We ran r2SCAN+rVV10 on Ce(H2PO2)3·H2O in P-1 and found that its avg. Bader vol. (Ce) is 16.9 Å3, its avg. Bader vol. (H) is 8.2 Å3, its avg. Bader vol. (P) is 4.8 Å3 and its avg. Bader vol. (O) is 16.6 Å3.

When Y2Au6In in C2/m is calculated with r2SCAN meta-GGA, the avg. Bader vol. (Y) is 14.0 Å3, the avg. Bader vol. (Au) is 22.8 Å3 and the avg. Bader vol. (In) is 18.2 Å3.

We ran r2SCAN meta-GGA on alunite (KAl3(SO4)2(OH)6) and found that its avg. Bader vol. (K) is 16.9 Å3, its avg. Bader vol. (Al) is 3.2 Å3, its avg. Bader vol. (H) is 1.9 Å3, its avg. Bader vol. (S) is 3.4 Å3 and its avg. Bader vol. (O) is 14.2 Å3.

We ran r2SCAN+rVV10 on Rb2AuI in R-3m and found that its avg. Bader vol. (Rb) is 30.0 Å3, its avg. Bader vol. (Au) is 54.2 Å3 and its avg. Bader vol. (I) is 62.6 Å3.

We ran r2SCAN meta-GGA on Mg2RhSn in P63/mmc and found that its avg. Bader vol. (Mg) is 6.9 Å3, its avg. Bader vol. (Rh) is 35.0 Å3 and its avg. Bader vol. (Sn) is 28.0 Å3.

We ran r2SCAN meta-GGA on La2Ni4AuAs3 in P-4m2 and found that its avg. Bader vol. (La) is 20.4 Å3, its avg. Bader vol. (Ni) is 13.3 Å3, its avg. Bader vol. (Au) is 20.5 Å3 and its avg. Bader vol. (As) is 19.7 Å3.

We ran r2SCAN meta-GGA on CuTi4Se8 in F-43m and found that its avg. Bader vol. (Cu) is 14.6 Å3, its avg. Bader vol. (Ti) is 9.8 Å3 and its avg. Bader vol. (Se) is 28.6 Å3.

When PdPtF6 in R-3 is calculated with r2SCAN meta-GGA, the avg. Bader vol. (Pd) is 14.5 Å3, the avg. Bader vol. (Pt) is 12.2 Å3 and the avg. Bader vol. (F) is 13.0 Å3.

We ran r2SCAN meta-GGA on TbPd2Ga in Pnma and found that its avg. Bader vol. (Tb) is 16.8 Å3, its avg. Bader vol. (Pd) is 20.8 Å3 and its avg. Bader vol. (Ga) is 14.4 Å3.

When LaMg3Ag4 in R-3m is calculated with r2SCAN meta-GGA, the avg. Bader vol. (La) is 24.8 Å3, the avg. Bader vol. (Mg) is 7.3 Å3 and the avg. Bader vol. (Ag) is 31.2 Å3.

When Bi5Nb3O15 in Pnc2 is calculated with r2SCAN+rVV10, the avg. Bader vol. (Bi) is 18.9 Å3, the avg. Bader vol. (Nb) is 9.3 Å3 and the avg. Bader vol. (O) is 13.4 Å3.

We ran r2SCAN meta-GGA on ZnGa in P4/mmm and found that its avg. Bader vol. (Zn) is 14.8 Å3 and its avg. Bader vol. (Ga) is 16.9 Å3.

When Mg8Pt2Ag in C2/m is calculated with r2SCAN meta-GGA, the avg. Bader vol. (Mg) is 8.7 Å3, the avg. Bader vol. (Pt) is 51.8 Å3 and the avg. Bader vol. (Ag) is 50.2 Å3.

When Cs2CeS2Cl2 in I4/mmm is calculated with r2SCAN+rVV10, the avg. Bader vol. (Cs) is 38.7 Å3, the avg. Bader vol. (Ce) is 18.2 Å3, the avg. Bader vol. (S) is 31.8 Å3 and the avg. Bader vol. (Cl) is 37.0 Å3.

We ran r2SCAN meta-GGA on MgCo6As3P in P-6m2 and found that its avg. Bader vol. (Mg) is 5.6 Å3, its avg. Bader vol. (Co) is 10.9 Å3, its avg. Bader vol. (As) is 17.4 Å3 and its avg. Bader vol. (P) is 12.6 Å3.

When Mg2AlSn in P21/m is calculated with r2SCAN meta-GGA, the avg. Bader vol. (Mg) is 7.9 Å3, the avg. Bader vol. (Al) is 31.2 Å3 and the avg. Bader vol. (Sn) is 46.0 Å3.